Computed values

| Crystal | Space group | System | Method | Remark | Formation energy with Fermi level in mid gap [eV] |
|---|---|---|---|---|---|
| CaGeO3 wollastonite | P-1, no. 2 | O-site N, 2i site at (0.26, 0.32, 0.27), under the growth conditions most favorable for the defect | r²SCAN with HSE06 band edges | - | 2.90 |
| Zn2SrAs2 | P-3m1, no. 164 | Sr-site Tb, defect formation energy minimized over growth conditions | r²SCAN with HSE06 band edges | - | 0.51 |
| trirutile Li2GeF6 | - | Li self-interstitial, defect formation energy minimized over growth conditions | r²SCAN with HSE06 band edges | further charges may be stable | -0.20 |
| Bi2O2S | I4/mmm, no. 139 | vacancy on the O sublattice, defect formation energy minimized over growth conditions | r²SCAN with HSE06 band edges | further charges may be stable; By its imaginary polar vibration the perfect crystal would distort at 0 K, and these numbers are for the undistorted form | -0.34 |
| V2SrO6 | C2/m, no. 12 | vacancy on the Sr sublattice, defect formation energy minimized over growth conditions | r²SCAN with HSE06 band edges | The perfect crystal gains by a distortion that a defect or a carrier set off in another calculation, so it is probably unstable at 0 K, and these numbers are for the undistorted form | 1.42 |
| Ag2GaAlO4 | P-3m1 | Ga vacancy, in equilibrium with the phases into which the crystal would decompose | r²SCAN with HSE06 band edges | further charges may be stable | 4.89 |
| 3R-MoSeS | - | Se-site F, defect formation energy minimized over growth conditions | r²SCAN+rVV10 with HSE06 band edges | - | 1.35 |
| TaScO4 | Pnc2, no. 30 | Ta-on-Sc antisite, defect formation energy minimized over growth conditions | r²SCAN with HSE06 band edges | further charges may be stable | -2.85 |
| Sr2Si2Se5 | P21/c, no. 14 | Se-site Sb, 4e site at (0.09, 0.08, 0.94), most favorable growth conditions for the defect | r²SCAN+rVV10 with HSE06 band edges | - | 1.23 |
| ZnCuAgSiTe4 | I-4, no. 82 | Te-site N, defect formation energy minimized over growth conditions | r²SCAN+rVV10 with HSE06 band edges | - | 3.13 |
| Ba2AsSe3Br | Pnma, no. 62 | As-site Sn, defect formation energy minimized over growth conditions | r²SCAN+rVV10 with HSE06 band edges | - | 0.68 |
| HfI4 | C2/c | Nb on Hf's site, in the growth that favours it most | r²SCAN+rVV10 with HSE06 band edges | further charges may be stable | 1.62 |
| MgZnO2 | Pmc21 | Li on Zn's site, in the growth that favours it most | r²SCAN with HSE06 band edges | further charges may be stable | 0.89 |
| In2CaP2 | P63/mmc, no. 194 | vacancy on the In sublattice, defect formation energy minimized over growth conditions | r²SCAN with HSE06 band edges | - | 1.27 |
| CdErCsTe3 | Cmcm, no. 63 | Te-site F, 8f (0, 0.38, 0.54), growth conditions giving the lowest defect formation energy | r²SCAN+rVV10 with HSE06 band edges | further charges may be stable | 1.88 |
| CaZrV2O8 | I-4m2 | La on Ca's site, in the growth that favours it most | r²SCAN with HSE06 band edges | further charges may be stable | -0.33 |